At the DFT (PBEsol) level, AgAl (space group No. 156) (remark: doubtful) shows a D(E) averaged from about 0.2 eV below to about 0.2 eV above E_F of 0.306 states/eV per atom and an avg. Fermi velocity v_F of 7.234 10⁵ m/s. According to an independent-particle absorption spectrum (r2SCAN, shifted to HSE06's gap), Hg7Sb2OF14 (space group P1) has a birefringence at 589 nm of 0.520, an optical constant n at 589 nm of 2.02 and a computed absorption onset relative to the band gap of 0.02 eV. At the r2SCAN+rVV10 level, HgSn2Br6 (space group C2/m) shows a ΔH_f of -0.73 eV atom⁻¹. According to DFT (PBEsol), L12 TiRh3 has a bulk elastic modulus of 261 GPa. According to hybrid DFT (HSE06), Hg2As3F (space group No. 15) has a computed E_g^dir of 1.71 eV. At the DFT (r2SCAN) level, AgAl3Te5 (space group No. 5) shows a magnetization M of 0.00 μ_B/atom. According to crystal optics for second-harmonic generation (r2SCAN's bands, shifted to HSE06's gap), ScSbO3 (space group No. 160) (wavelength: 1064) has a spatial walk-off in the optimum phase-matching direction for SHG of 1064 nm light of 3.5 degrees, a birefringence at 1064 nm of 0.108 and a shortest wavelength generated by phase-matched frequency doubling of 355 nm. According to DFT (r2SCAN), LiCu3Te2 (space group R-3m) has an ε_elec from r2SCAN of 11.65.